PBEsol run on NbMo3N4 (P-6m2) finished: ρ_calc = 9.056 g/cm³, mean nearest-neighbour (NN) spacing = 2.159 Å, cell parameter a = 2.856 Å, c = 11.34 Å, average Nb-site bond length (6 nearest neighbors) = 2.182 Å
r²SCAN run on Cu2Al2Si3P7 (Imm2) finished: ρ_calc = 3.09 g/cm³, decomposition energy (negative if stable) = 42 meV per atom, cohesive energy (E_coh) = 4.13 eV/atom, electronic DOS g(EF) = 0.19 per eV per atom
r2SCAN+U+rVV10 run on Sr3CrO5 (Pmmm) finished: ρ_calc = 5.29 g/cm³, decomposition energy (negative if stable) = 8 meV per atom, electronic DOS g(EF) = 0.14 per eV per atom
PBE run on B19 WIr (Pmma) finished: ρ_calc = 20.62 g/cm³, decomposition energy (negative if stable) = -68 meV per atom, cohesive energy (E_coh) = 8.17 eV/atom, electronic DOS g(EF) = 0.62 per eV per atom
r2SCAN+rVV10 run on LiPCl6 (R-3) finished: ρ_calc = 2.49 g/cm³, decomposition energy (negative if stable) = 126 meV per atom, cohesive energy (E_coh) = 2.65 eV/atom
r²SCAN run on M'-ytterbium orthotantalate finished: ρ_calc = 9.73 g/cm³, decomposition energy (negative if stable) = -57 meV per atom, cohesive energy (E_coh) = 6.92 eV/atom
r²SCAN run on LiSn (I41/amd) finished: ρ_calc = 4.94 g/cm³, cohesive energy (E_coh) = 2.70 eV/atom, electronic DOS g(EF) = 0.277 per eV per atom
r²SCAN run on LuScNi4 (F-43m) finished: ρ_calc = 9.09 g/cm³, decomposition energy (negative if stable) = 2 meV per atom, cohesive energy (E_coh) = 4.97 eV/atom, electronic DOS g(EF) = 0.59 per eV per atom
r²SCAN run on Ag2MgO4 (P-1) finished: ρ_calc = 5.73 g/cm³, decomposition energy (negative if stable) = 161 meV per atom, cohesive energy (E_coh) = 3.47 eV/atom
r²SCAN run on K3RuO3 (Cmcm) finished: ρ_calc = 3.20 g/cm³, cohesive energy (E_coh) = 3.84 eV/atom
r²SCAN run on SrSc4TiRu4 (P4/nmm) finished: ρ_calc = 5.44 g/cm³, cohesive energy (E_coh) = 5.29 eV/atom, electronic DOS g(EF) = 0.49 per eV per atom
r2SCAN+rVV10 run on Mn4Se3S (P-6m2) finished: ρ_calc = 5.41 g/cm³, decomposition energy (negative if stable) = 9 meV per atom, cohesive energy (E_coh) = 4.09 eV/atom